Calculated properties

- BaTe(100) contacted by CoGa(110): r2SCAN+rVV10 with HSE06 band edges (remark: this method failed a lab check: a barrier's change between two metals on one substrate) barrier height Φ_Bn 0.475 eV, barrier height Φ_Bp 1.57 eV